{"compound": "EuSrSe₂", "space_group": "#123", "method": "DFT-PBE", "volume of the unit cell (4 atoms) [Å³]": 119.9}
{"compound": "Sm₂Si₂O₇", "space_group": "#14", "method": "DFT-r2SCAN", "volume of the unit cell (Z = 4) [Å³]": 528.9}
{"compound": "BiPoI", "space_group": "P3m1", "method": "r2SCAN+rVV10", "volume of the unit cell [Å³]": 117.6, "number of formula units Z": 1}
{"compound": "BePb₄SSe₄", "space_group": "#160", "method": "r2SCAN+SOC", "volume of the unit cell (hexagonal axes) [Å³]": 973.1, "number of formula units Z": 3, "volume per atom [Å³]": 32.44}
{"compound": "Sc3CoCu", "space_group": "Fmmm", "method": "DFT-r2SCAN", "volume of the unit cell (40 atoms) [Å³]": 716.4}
{"compound": "TaRu₃In₂", "space_group": "#123", "method": "DFT-HSE06", "volume of the unit cell [Å³]": 96.23, "number of atoms in the cell": 6}
{"compound": "ZrReFe", "space_group": "#38", "method": "r2SCAN+rVV10", "volume of the unit cell (24 atoms) [Å³]": 386.2}
{"compound": "In₄AlP₅", "space_group": "#160", "method": "DFT-PBE", "volume of the unit cell (hexagonal axes) [Å³]": 758.4, "number of atoms in the cell": 30}
{"compound": "LaSn3P3", "space_group": "C2/m", "method": "DFT-HSE06", "volume of the unit cell (Z = 4) [Å³]": 754.6}
{"compound": "TaNb₂CN₂", "space_group": "#8", "method": "DFT-PBE", "volume of the unit cell [Å³]": 133.5, "number of formula units Z": 2, "volume per atom [Å³]": 11.12}
{"compound": "LiYCu2Ge2", "space_group": "P-3m1", "method": "DFT-r2SCAN", "volume of the unit cell (6 atoms) [Å³]": 97.50}
{"compound": "Sr₆BiSe₄", "space_group": "#63", "method": "r2SCAN+rVV10", "volume of the unit cell (Z = 4) [Å³]": 1467}
{"compound": "Ca2NiAlO5", "space_group": "Ima2", "method": "DFT-r2SCAN", "volume of the unit cell [Å³]": 412.6, "number of atoms in the cell": 36}
{"compound": "Ag₄Au₄Al", "space_group": "#8", "method": "DFT-PBEsol", "volume of the unit cell [Å³]": 298.6, "number of formula units Z": 2}
{"compound": "LaBr₂F", "space_group": "#194", "method": "DFT-r2SCAN", "volume of the unit cell [Å³]": 225.4, "number of atoms in the cell": 8}
{"compound": "LiCaI₃", "space_group": "#148", "method": "r2SCAN+rVV10", "volume of the unit cell (hexagonal axes) [Å³]": 1054, "number of atoms in the cell": 30, "volume per atom [Å³]": 35.13}
{"compound": "BaCu₂Se₂", "space_group": "#141", "method": "LC-ωPBE", "volume of the unit cell (Z = 4) [Å³]": 557.4, "volume per atom [Å³]": 27.87}
{"compound": "Zr₄N₃", "space_group": "#65", "method": "DFT-PBEsol", "volume of the unit cell [Å³]": 189.6, "number of formula units Z": 2, "volume per atom [Å³]": 13.54}
{"compound": "NaCdBi", "space_group": "#216", "method": "DFT-r2SCAN", "volume of the unit cell (12 atoms) [Å³]": 357.3}
{"compound": "YPt5Te", "space_group": "P4/mmm", "method": "DFT-HSE06", "volume of the unit cell [Å³]": 127.4, "number of formula units Z": 1, "volume per atom [Å³]": 18.20}
{"compound": "Pd2InGa", "space_group": "Fm-3m", "method": "DFT-r2SCAN", "volume of the unit cell [Å³]": 257.8, "number of atoms in the cell": 16, "volume per atom [Å³]": 16.11}
{"compound": "CuIr", "space_group": "#123", "method": "SevenNet-l3i5 (machine-learned potential)", "volume of the unit cell [Å³]": 27.15, "number of formula units Z": 1}
{"compound": "Ba₃PbV₄O₁₄", "space_group": "#2", "method": "DFT-r2SCAN", "volume of the unit cell [Å³]": 708.4, "number of formula units Z": 2}
{"compound": "La₃AgIn₃", "space_group": "#12", "method": "DFT-r2SCAN", "volume of the unit cell [Å³]": 849.8, "number of atoms in the cell": 28}
{"compound": "Li₄Ho₃ScTe₈", "space_group": "#166", "method": "r2SCAN+rVV10", "volume of the unit cell (hexagonal axes, Z = 3) [Å³]": 1319}
{"compound": "Pt₃CoSi₄", "space_group": "#11", "method": "DFT-PBE", "volume of the unit cell [Å³]": 230.7, "number of formula units Z": 2}
{"compound": "YAg₂Al₂", "space_group": "#139", "method": "DFT-r2SCAN", "volume of the unit cell [Å³]": 199.5, "number of atoms in the cell": 10}
{"compound": "SrLiZn₂Ga", "space_group": "#44", "method": "PET-MAD-S 1.6 (machine-learned potential)", "volume of the unit cell [Å³]": 210.9, "number of formula units Z": 2, "volume per atom [Å³]": 21.09}
{"compound": "IrCo2RuSi4", "space_group": "Pmmm", "method": "DFT-PBEsol", "volume of the unit cell [Å³]": 94.06, "number of atoms in the cell": 8}
{"compound": "ZrSe₂", "space_group": "#63", "method": "r2SCAN+rVV10", "volume of the unit cell [Å³]": 643.2, "number of formula units Z": 8, "volume per atom [Å³]": 26.80}
{"compound": "Pt₂Co₃Rh₅Ni₆", "space_group": "#42", "method": "DFT-PBEsol", "volume of the unit cell (64 atoms) [Å³]": 777.7}
{"compound": "Y8RhPd2", "space_group": "C2/m", "method": "DFT-r2SCAN", "volume of the unit cell (Z = 2) [Å³]": 576.8}